DFT results

rev-vdW-DF2 run on Sn3Zn2LiTi6 in C2/m (remark: doubtful: it includes the strain energy of another functional's geometry) finished: mixing energy relative to Ti2ZnSn and Ti2LiSn in the P4/mmm structure = -4.534 meV atom⁻¹